Crystal  Symmetry  Case  Method  Lowest optical phonon frequency at Γ (imaginary shown as negative) [cm^-1]
alpha-selenium dioxide  -  -1% (001) biaxial strain  HSE06+D3(BJ)  45.24
ordered Ta<sub>5</sub>Mo<sub>0.5</sub>W<sub>0.5</sub>  C2/m, #12  +1.5% (001) biaxial strain  PET-MAD-S 1.6 (machine-learned potential)  72.22
VPtGe  P2<sub>1</sub>/m, #11  +1.5% (100) biaxial strain  PET-OMat-S (machine-learned potential)  74.44
BaZn<sub>2</sub>GeSi  I4mm, #107  -  SevenNet-0 (machine-learned potential)  42.64
ordered Ge<sub>0.625</sub>Si<sub>0.375</sub>  R3m, #160  +1.2% uniaxial strain parallel to [11-20]  PET-OMAD-S (machine-learned potential)  53.80
ordered GaSe<sub>0.5</sub>S<sub>0.5</sub>  R3m, #160  -  PBEsol+D3  64.99
Rb3OI  Pm-3m  -  SevenNet-0 (machine-learned potential)  17.12
CdBe<sub>3</sub>S<sub>3</sub>Se  Pmm2, #25  -1.5% uniaxial strain parallel to [100]  HSE06  69.91